Formula, Space group, Method, Result
Gd2H4Te, R-3m, r2SCAN meta-GGA, mean atoms-in-molecules (AIM) charge on Gd 1.82 e; mean atoms-in-molecules (AIM) charge on H -0.64 e; mean atoms-in-molecules (AIM) charge on Te -1.09 e
CaPt2Ti2, "I4/mmm, tetragonal", r2SCAN meta-GGA, mean atoms-in-molecules (AIM) charge on Ca 1.42 e; mean atoms-in-molecules (AIM) charge on Ti 1.40 e; mean atoms-in-molecules (AIM) charge on Pt -2.11 e
Au4BiCa3, "R-3m, rhombohedral", r2SCAN meta-GGA, mean atoms-in-molecules (AIM) charge on Ca 1.42 e; mean atoms-in-molecules (AIM) charge on Au -1.05 e; mean atoms-in-molecules (AIM) charge on Bi -0.08 e
Ag3IrY4, "R-3m, rhombohedral", r2SCAN meta-GGA, mean atoms-in-molecules (AIM) charge on Y 1.62 e; mean atoms-in-molecules (AIM) charge on Ir -2.48 e; mean atoms-in-molecules (AIM) charge on Ag -1.33 e
YAg3Se3, P-31m, r2SCAN meta-GGA, mean atoms-in-molecules (AIM) charge on Ag 0.29 e; mean atoms-in-molecules (AIM) charge on Y 1.96 e; mean atoms-in-molecules (AIM) charge on Se -0.95 e
AlHf5, "Cmmm, orthorhombic", r2SCAN meta-GGA, mean atoms-in-molecules (AIM) charge on Hf 0.20 e; mean atoms-in-molecules (AIM) charge on Al -0.99 e
N3OTi4, "Pm-3m, cubic", r2SCAN meta-GGA, mean atoms-in-molecules (AIM) charge on Ti 1.78 e; mean atoms-in-molecules (AIM) charge on O -1.49 e; mean atoms-in-molecules (AIM) charge on N -1.88 e
InMg2Pd8, "C2/m, monoclinic", r2SCAN meta-GGA, mean atoms-in-molecules (AIM) charge on Mg 1.59 e; mean atoms-in-molecules (AIM) charge on Pd -0.50 e; mean atoms-in-molecules (AIM) charge on In 0.83 e